At the LDA (VWN) level, NdRbS2 (space group No. 166) (remark: other calculations of this phase find no net moment) shows a total spin moment of 3.0 μB per formula unit.

According to PBEsol+SOC, Al2InFe3 (space group No. 123) (remark: another spin order may be lower) has a net moment per formula unit of 4.09 μB.

According to r2SCAN+U, CoCaF5 (space group No. 15) has a total magnetic moment of 0.00 μB/formula unit.

At the GGA-PBEsol level, FeCr3B2 (space group No. 42) shows a net moment per formula unit of 0.48 μB.

At the r²SCAN level, ZnSc2Si (space group No. 11) shows a net magnetic moment of 0.45 μB per formula unit.

According to r²SCAN, Mg5Sc4 (space group No. 139) has a magnetic moment of 0.00 μB per formula unit.

According to WC+U, NiSnF6 (space group R-3) (remark: other calculations of this phase find no net moment) has a net moment of 2.0 μB per formula unit.

At the r²SCAN level, SnBrF (space group No. 14) shows a total spin moment of 0.00 μB per formula unit.

According to DFT-LDA, VHfS2Se2 (space group No. 6) (remark: another spin order may be lower) has a magnetic moment of 1.03 μB/formula unit.

At the r²SCAN level, LaF3 (space group P-3c1) shows a net moment per formula unit of 0.00 μB.

According to HSE, TaCuRb2S4 (space group No. 70) has a magnetic moment per formula unit of 0.00 μB.

At the MN15-L level, barium nickelate (BaNiO3) (space group No. 221) (remark: other calculations of this phase find no net moment) shows a total spin moment per formula unit of 1.45 μB.

According to r2SCAN+rVV10, PdBiS (space group No. 198) has a magnetic moment of 0.00 μB per formula unit.

At the r²SCAN level, MoNbTiB6 (space group No. 187) shows a magnetic moment of 0.00 μB per formula unit.

According to r²SCAN, potassium manganese fluoride (KMnF3) (space group No. 11) (remark: not the ground state) has a magnetic moment of 5.0 μB per formula unit.

According to r²SCAN, Sn6MnAgO16 (space group No. 47) (remark: the magnetic order is undecided) has a magnetic moment of 3.14 μB per formula unit.